First-principles data

We ran r2SCAN with HSE06 band edges on Fe on Al's site in La3AlO6 [Cmc21] (remark: further charges may be stable; Its formation energy is below zero at every Fermi level, so either the crystal takes up this defect in bulk, or a competing phase that would limit it isn't listed) and found that its trap level E_t − E_v (-1/0) is 3.93 eV, its trap depth E_c − E_t (-1/0) is 1.87 eV, its trap level E_t − E_v (-2/-1) is 4.69 eV, its trap depth E_c − E_t (-2/-1) is 1.11 eV, its trap level E_t − E_v (-3/-2) is 5.68 eV and its trap depth E_c − E_t (-3/-2) is 0.12 eV.
When LaZnAlGe2 [P3m1, no. 156] is calculated with r2SCAN, the CIELAB lightness is 75, the a* (CIELAB colour) is -1, the b* value is -3 and the chroma C* is 4.